DFT results

Crystal & Symmetry & Method & Remark & Result \\
\hline
cubic TaNb & Pm$\bar{3}$m, no. 221 & r²SCAN & - & unit cell volume 36.07 Å³; number of formula units Z 1 \\
hcp Ta & P63/mmc & EAM (force field) & doubtful: it relaxed to a cell whose proportions differ from the given one's by over 8% & unit cell volume 35.49 Å³; number of atoms in the cell 2; volume per atom 17.74 Å³ \\
tetragonal In$_8$RhLa$_2$ & P4/mmm, no. 123 & SevenNet-l3i5 (machine-learned potential) & - & unit cell volume (Z = 1) 282.5 Å³ \\
rhombohedral TiNi$_4$GeO$_8$ & R3m, no. 160 & r²SCAN+U & - & unit cell volume (hexagonal axes, 42 atoms) 434.3 Å³ \\